- marcasite-type ruthenium dinitride: DFT-r2SCAN vibrational free energy (50 K) 87 meV/atom, vibrational free energy (100 K) 86 meV/atom, vibrational free energy (200 K) 80 meV/atom, vibrational free energy (298 K) 69 meV/atom, vibrational free energy (600 K) 1 meV/atom, vibrational free energy (1000 K) -141 meV/atom
- manganese metastannate (R-3, #148), with the lattice vectors of MgSnO₃: DFT-HSE06 lowest optical phonon at the zone centre (negative if imaginary) 150.9 cm⁻¹
- OsFeTe₄ (P2/m, #10): r²SCAN shifted to the HSE06 gap refractive index at long wavelengths 4.07, electronic permittivity 16.6, refractive index at 589 nm 5.11, birefringence at long wavelengths 0.456, birefringence at 589 nm 0.616, onset of direct absorption at 1 per μm 1.54 eV
- copper trifluoride (C2/m, #12): r²SCAN+D4 volume 12 Å³/atom
- NaLi2AlH6 (R3): DFT-HSE06 computed least direct gap 5.17 eV, computed band gap with spin-orbit coupling 4.73 eV
- VGa₂Fe₂O₈ (P2₁/m, #11): r²SCAN+U shear modulus 72 GPa, Young's modulus 189 GPa
- scandium sesquioxide (R-3c, #167): DFT-r2SCAN strongest infrared line 314 cm-1, strongest infrared line's intensity 2430 km/mol, total infrared intensity 5867 km/mol, highest polar longitudinal frequency 729 cm-1
- NbO(AsO4) (P4/n), N on O's site, site 8g at 0.05 0.7 0.77: r²SCAN with HSE06 band edges (remark: further charges may be stable) zero phonon line (electron capture at charge 0) 2.60 eV, relaxation energy (electron capture at charge 0) 1.19 eV, mean phonon energy (electron capture at charge 0) 65 meV, lower bound on the Huang Rhys factor (electron capture at charge 0) 18.3, classical barrier to nonradiative capture (electron capture at charge 0) 0.41 eV, emission peak if radiative (electron capture at charge 0) 1.40 eV
- BiCaO₂Cl (P2₁/m, #11): DFT-r2SCAN mean Bader charge (Ca) 1.61 e, mean Bader charge (Bi) 1.84 e, mean Bader charge (O) -1.31 e, mean Bader charge (Cl) -0.83 e
- orthorhombic TiSmO₃, temperature: 300 K: r²SCAN+U lattice thermal conductivity 6.2 W/(m K), isotopically pure lattice thermal conductivity 6.3 W/(m K), lattice thermal conductivity in 100 nm grains 4.1 W/(m K), lattice thermal diffusivity 2.3 mm²/s, isochoric heat capacity 2.75 MJ/(m³ K), heat capacity weighted anharmonic linewidth percent of frequency 2.0
- double perovskite YBa₂SbO₆: DFT-r2SCAN density 6.44 g/cm³, energy above competing phases -110 meV/atom, cohesive energy 5.73 eV/atom
- MoN (0001)–Tl (0001) interface: r²SCAN+rVV10 work of separation 1.45 J/m², work of adhesion (at most twice the metal's surface energy) 0.938 J/m², contact angle 0 degrees, spacing 1.88 Å
- Li2TiBr6 (P-31m): TASK (remark: doubtful) electron effective mass 4.03 m_e
- K2LiGaAs2 (Cmce): DFT-r2SCAN shear modulus 19.7 GPa, Young's modulus 47.9 GPa, Poisson ratio 0.22, density 3.41 g/cm³, hydrostatic bulk modulus 27.6 GPa, universal anisotropy index 0.66
- lanthanum orthotantalate (Pbca, #61), under biaxial strain of +1.2% in the (001) plane: rev-vdW-DF2 hole mass (harmonic mean over directions) 2.179 m_e
- InAgTe₂O₈ (C2/m, #12): DFT-PBEsol formation energy -0.8 eV/atom